Calculated properties

We ran r2SCAN+rVV10 on UAuBa2S5 [Cmc21, #36] and found that its plasma frequency is 1.24 eV, its rms Fermi velocity is 2.11 ×10⁵ m/s, its resistivity times mean free path is 74.0 ×10⁻¹⁶ Ω m², its lowest plasma frequency is 0.12 eV, its highest plasma frequency is 1.79 eV and its resistivity times mean free path along best axis is 35.3 ×10⁻¹⁶ Ω m².

We ran DFT-r2SCAN on Cu2AgSiSe4 [I-42m, #121] and found that its plasma frequency is 2.33 eV, its rms Fermi velocity is 2.20 ×10⁵ m/s, its resistivity times mean free path is 22.4 ×10⁻¹⁶ Ω m², its lowest plasma frequency is 2.14 eV, its highest plasma frequency is 2.41 eV and its resistivity times mean free path along best axis is 20.3 ×10⁻¹⁶ Ω m².